Calculated properties

Within r2SCAN meta-GGA, WPb2O4F2 (Aea2, #41) is found to have a volume of the unit cell of 533.2 Å³ and a number of formula units Z of 4.

Within HSE06 hybrid DFT, AlAg2BO4 (I-4, #82) is found to have a conventional cell volume of 174.4 Å³ and a number of atoms in the cell of 16.